Simulation summary

formula & space group & case & theory & remark & result \\
\hline
V2Te2O9 & P21/c, #14 & molybdenum-for-vanadium substitution (Mo_{V}), 4e Wyckoff site, (x, y, z) = (-0.0, 0.25, 0.04) & DD-RSH-CAM & further charges may be stable & (0/+1) charge transition level above the VBM 1.82 eV; (0/+1) charge transition level below the CBM 2.47 eV \\
CaAgScS3 & P21/m & interstitial H & r2SCAN with HSE06 band edges & - & (−1/+1) charge transition level above the VBM 1.14 eV; (−1/+1) charge transition level below the CBM 0.42 eV \\